As measured, RbBr (Fm-3m) has a linear thermal expansion coefficient of 38 10⁻⁶/K (NaCl type), a Grüneisen parameter of 1.42 (NaCl structure, from thermal data), a heat capacity of 52.84 J/(mol K) (298 K) and a standard entropy of 108.3 J/(mol K) (298.2 K, heat capacity integration). According to PBE, rocksalt rubidium bromide (RbBr) in #225 has a mean coefficient of linear thermal expansion at room temperature of 43.46 ppm/K, a Grüneisen constant γ at room temperature of 1.639, a Cp at room temperature of 52.64 J/(mol K) and an entropy at 298.15 K of 111.38 J/(mol K).
Experiment gives NaCl (Fm-3m) a linear thermal expansion coefficient of 38.59 10⁻⁶/K (halite, 273 K), a Grüneisen parameter of 1.57 (at the Debye temperature), a heat capacity of 49.8 J/(mol K) (cubic, single crystal) and a standard entropy of 72.13 J/(mol K) (298.15 K). According to PBE, table salt (NaCl) has a mean coefficient of linear thermal expansion at room temperature of 41.26 ppm/K, a Grüneisen constant γ at room temperature of 1.706, a Cp at room temperature of 51.08 J/(mol K) and an entropy at 298.15 K of 74.30 J/(mol K).